DFT results

compound, space group, case, theory, remark, result
TaC (100)/monolayer GaSe junction, -, -, r²SCAN+rVV10, -, unrelaxed interfacial cleavage energy 0.644 J m-2; interfacial spacing 2.92 angstrom; contact work function 3.67 eV; sheet-induced vacuum level shift 0.0791 eV
IrNi, Pmmn, on the lattice of IrRh, DFT (r2SCAN), -, avg. NN distance rNN 2.690 angstrom; average Ni-site bond length (12 nearest neighbors) 2.703 angstrom
CSi₃, P-4m2, -, DFT (r2SCAN), -, αs (opaque sample) 70 %; daylight transmission at 10 nm thickness 63 %; width of the hyperbolic region 0.00 eV; average interband ε₂ between 800 and 2500 nm 3.6
SeTe₃Zn₄, P-43m, -, r²SCAN + SOC, -, relaxation-time-normalized electrical conductivity of the undoped crystal at 900 K 0.0010 ×10¹⁸ per Ω m s
F₆PdTl₃, I4/m, -, DFT (r2SCAN), -, calculated direct gap Eg^dir 0.77 eV; calculated band gap in the presence of spin-orbit coupling 0.68 eV
AlIrNiY₂, Imm2, -, DFT (r2SCAN), -, cell volume per atom 19.4 Å³/atom
CaPa2S6, P-31m, -, r²SCAN+rVV10, -, cell volume per atom 26.9 Å³/atom
Mn3CoAs2, P-4m2, -, DFT (r2SCAN), -, B0 94 GPa
Al₂₀Ti₂Y, Fd-3m, -, DFT (r2SCAN), -, mean net atomic charge of Y from Bader analysis 1.52 e; mean net atomic charge of Ti from Bader analysis 0.71 e; mean net atomic charge of Al from Bader analysis -0.15 e
Br₆CrIn, C2, -, r²SCAN+U+rVV10 shifted to the HSE06 gap, -, static index of refraction (electronic only) 2.07; electronic part of the relative permittivity (εel) 4.29; index of refraction at 589 nm 2.17; optical anisotropy Δn in the long-wavelength limit 0.055; refractive-index anisotropy at 589 nm 0.068; Abbe value 14
η2-AlCu, -, Au at infinite dilution, DFT (r2SCAN), it replaces Cu, enthalpy of solution at saturation 0.49 eV; volume change of the host lattice 7.8 Å³ per solute atom
orthorhombic P₂W, -, hole transport, r²SCAN + SOC, "The undoped crystal's own electrons and holes change the coefficient by 10 μV/K or more up to 10²¹ per cm³ at 300 K, up to 10²¹ at 600 K and up to 10²¹ at 900 K, and the second set's often at heavier doping and lower temperature too. Those values hang on the overlap, and on giving electrons and holes the same relaxation time. r2SCAN can close a real gap. HSE06 gives these bands no gap", S at carrier concentration 1e+18 cm⁻³ and T = 300 K 2 μV K⁻¹; S at carrier concentration 1e+19 cm⁻³ and T = 300 K 2 μV K⁻¹; S at carrier concentration 1e+20 cm⁻³ and T = 300 K 2 μV K⁻¹; S at carrier concentration 1e+21 cm⁻³ and T = 300 K 1 μV K⁻¹
AgCa₂O₈Rh₃, R3m, -, DFT (r2SCAN), -, mh (∥ ab) 3.7 m₀; mh* along c 3.8 m₀
Mo₁₃Ta₂, P-1, -, DFT (r2SCAN), -, D(EF) with spin-orbit interaction 0.46 per eV per atom
Zr4NiCu, I422, -, DFT (r2SCAN), -, absolute value of the nuclear quadrupole coupling constant of nickel 1.16 MHz; highest Ni NQR frequency 0.578 MHz; copper electric field gradient (Vzz) -0.19 ×10²¹ V/m²; asymmetry parameter of the electric field gradient at Cu 0.00; absolute value of the nuclear quadrupole coupling constant of copper 1.00 MHz; highest Cu NQR frequency 0.501 MHz
AuCs₄O₂RbTe, P4/mmm, -, hybrid DFT (HSE06), -, formation enthalpy -1.05 eV per atom
Ti3Co2Cu, P-3m1, -, DFT (r2SCAN), -, density of states N(E) averaged over approximately EF ± 0.2 eV 0.594 states/eV per atom; spin polarization near EF 33.10 %; largest local spin magnetic moment μ_spin 1.475 Bohr magnetons
Al₅Be₄O₁₆V₃, Pmn2₁, -, r²SCAN+U, -, cell volume per atom 8.7 Å³/atom
Ge₃MnNi₁₂, P4/mmm, -, DFT (r2SCAN), -, (ρλ)_max (worst transport axis) 28.0 ×10⁻¹⁶ Ω m²; spin polarization of the current 44 %
SSeSn, P6₃mc, -, r²SCAN+rVV10, -, electron density-of-states effective mass 0.82 m₀; conduction-band effective DOS at 300 K 1.9e+19 cm^-3; energy of the next conduction band above the lowest one 0.33 eV; effective mass (holes) 1.5 m₀; valence-band density-of-states effective mass 5.8 m₀; VB effective density of states at 300 K 3.5e+20 cm^-3
CaF₆VZn, P-31c, -, r²SCAN+U, -, B0 82 GPa
CMnPdSc₂, P4/mmm, -, DFT (r2SCAN), -, calculated E_gap 0.00 eV
C6N2Se2S2Cl2, P21/c, -, r²SCAN+rVV10 shifted to the HSE06 gap, -, principal refractive index at 589 nm (axis close to the bc-plane normal) 1.17; RI at 589 nm (along b) 1.18; n at 589 nm along the indicatrix axis 6° from the crystallographic c axis 2.49
C₂₂H₂₀Mn₂N₄O₁₂P₂, P-1, -, r²SCAN+rVV10, -, elastic constant C11 32.5 GPa; elastic constant C12 21.6 GPa; elastic constant C13 9.7 GPa; elastic constant C22 44.6 GPa; elastic constant C23 11.3 GPa; elastic constant C33 43.7 GPa
LaORuSi, P4/nmm, -, DFT (PBEsol), -, mass per unit volume 6.69 g/cm³; formation energy ΔEcp relative to the most competing phases 110 meV/atom; D(EF) 0.36 per eV per atom
Na₂Mg₂(C₂O₄)₃·2H₂O, P2₁/c, -, r²SCAN+rVV10 shifted to the HSE06 gap, -, static index of refraction (electronic only) 1.55; electronic part of the relative permittivity (εel) 2.39; index of refraction at 589 nm 1.56; optical anisotropy Δn in the long-wavelength limit 0.125; refractive-index anisotropy at 589 nm 0.132; Abbe value 53
LaO₄P, P6₂22, hole transport, r²SCAN + SOC, "The holes are so heavy that they may hop rather than move in bands, which the calculation assumes", S at carrier concentration 1e+18 cm⁻³ and T = 900 K 837 μV K⁻¹; S at carrier concentration 1e+19 cm⁻³ and T = 900 K 638 μV K⁻¹; S at carrier concentration 1e+20 cm⁻³ and T = 900 K 440 μV K⁻¹; S at carrier concentration 1e+21 cm⁻³ and T = 900 K 244 μV K⁻¹
As₂O₁₁Te₃, P-1, electrons as charge carriers, HSE06 + SOC, -, S at carrier concentration 1e+18 cm⁻³ and T = 300 K -552 μV K⁻¹; S at carrier concentration 1e+19 cm⁻³ and T = 300 K -354 μV K⁻¹; S at carrier concentration 1e+20 cm⁻³ and T = 300 K -161 μV K⁻¹; S at carrier concentration 1e+21 cm⁻³ and T = 300 K -35 μV K⁻¹
P₅Zr, P2₁/m, -, hybrid DFT (HSE06), -, maximum magnitude of the atomic-sphere moment μ(Zr) 0.25 Bohr magnetons
Ge₂La₆S₁₄Zn, P3, electrons as charge carriers, r²SCAN + SOC, -, maximum power factor divided by relaxation time at 300 K 7.8 ×10¹⁰ W/(m K² s); maximum power factor divided by relaxation time at 600 K 16 ×10¹⁰ W/(m K² s)
Ca₂Sn₃, P4/mbm, -, DFT (r2SCAN), -, real relative permittivity (n² − k²) at 633 nm -7.1; absorptive part ε2 of the complex permittivity for 633 nm light 17
InO₄Ta, Cmmm, -, r²SCAN shifted to the HSE06 gap, -, optical absorption edge at 1 μm⁻¹ (direct transitions only) 4.85 eV; calculated onset–gap separation (E_onset − E_gap) 0.70 eV; optical absorption edge at 10 μm⁻¹ (direct transitions only) 5.84 eV; coefficient of direct absorption for 589 nm light 0.00 per μm; theoretical maximum power conversion efficiency of a 0.5 μm thick solar cell from direct absorption 0.0 %